Within r²SCAN, ScMoC2 [Cmcm, #63] is found to have a mean atomic volume of 11.2 Å³ per atom.
TiMnGe [P-62m] (no spin) was studied in r²SCAN, where its mean atomic volume equals 13.6 Å³ per atom.